Computed values

hybrid DFT (HSE06) run on Cu3Ni4SnV16O48 (space group C2) finished: unit cell volume (144 atoms) = 1947 Å³, volume per atom = 13.52 Å³
DFT (r2SCAN) run on Li2FePdO4 (space group P2/m, #10) finished: unit cell volume (Z = 1) = 76.32 Å³
DFT (r2SCAN) run on TbPt2Sn (space group P63/mmc, #194) finished: unit cell volume = 161.6 Å³, number of atoms in the cell = 8
DFT (PBEsol) run on LiNi3 (space group Pm-3m) finished: unit cell volume = 41.49 Å³, number of atoms in the cell = 4